Computed values

formula  space group  method  remark  result
PbCdTe2  P-421m  r²SCAN+rVV10  -  total spin moment 0.00 μB/formula unit
Co2RuGeSi2  Amm2  r2SCAN  another spin order may be lower  magnetic moment 1.87 μB/formula unit
Ba2InO3F  P4/nmm  r2SCAN  -  total spin moment 0.00 μB per formula unit
WCr3Sb8  P422  r2SCAN  another spin order may be lower  magnetic moment 9.56 μB/formula unit
AgSr2F7  P21  r2SCAN  -  net magnetic moment 0.00 μB per formula unit
Ni3Cu2Na5O10  C2/m  r²SCAN+U  the magnetic order is undecided  net moment per formula unit 1.0 μB
Cu3Ba2K2F12  C2/m  PBE  -  net magnetic moment 3.00 μB/formula unit
Mn2LaSiN  Cmcm  PBEsol+U  -  magnetic moment 0.00 μB/formula unit
Pd2Co7B  Cmcm  r2SCAN  -  magnetic moment per formula unit 13.20 μB
NiPdCo  Imm2  r2SCAN  another spin order may be lower  total spin moment 3.04 μB/formula unit
Li5NpSe5  C2/m  r2SCAN  -  magnetic moment per formula unit 0.00 μB
Tl2HgPdF6  Fm-3m  r2SCAN  -  total spin moment 0.00 μB per formula unit